Computed values

1. tetragonal Ti2Ir6B (P4/mmm, #123), neutral iridium-site vacancy (13-fold site), simulation box of 36 atoms: r2SCAN meta-GGA electronic DOS in a window of about ±0.4 eV centered on the Fermi energy 0.383 states/eV per atom
2. Au4SnPbSb4 (C2/m): optPBE-vdW electronic DOS in a window of about ±0.4 eV centered on the Fermi energy 0.483 states/eV per atom
3. orthorhombic Li3AgO4 (Pmmm, #47): rSCAN electronic DOS in a window of about ±0.4 eV centered on the Fermi energy 0.201 states/eV per atom
4. orthorhombic Rh5RuAl6 (Cmmm, #65): HSE12 electronic DOS in a window of about ±0.4 eV centered on the Fermi energy 0.097 states/eV per atom
5. trigonal TiCrN2 (P-3m1, #164): r2SCAN meta-GGA (remark: not the ground state) electronic DOS in a window of about ±0.4 eV centered on the Fermi energy 0.277 states/eV per atom, spin polarization ratio near the Fermi energy -6.75 %, maximum atom-resolved spin moment 2.643 μB
6. orthorhombic Mg6ZnGa (Fmmm, #69): HSE06 hybrid DFT electronic DOS in a window of about ±0.4 eV centered on the Fermi energy 0.348 states/eV per atom
7. hexagonal ordered Sn0.5Ge0.5 (P63/mmc, #194): OFR2 electronic DOS in a window of about ±0.4 eV centered on the Fermi energy 0.059 states/eV per atom
8. orthorhombic PuRu2Si2 (Fmmm, #69), under biaxial strain of +3.6% in the (001) plane, other dimensions fixed: MVS (remark: not the ground state) electronic DOS in a window of about ±0.4 eV centered on the Fermi energy 0.526 states/eV per atom, maximum atom-resolved spin moment 4.912 μB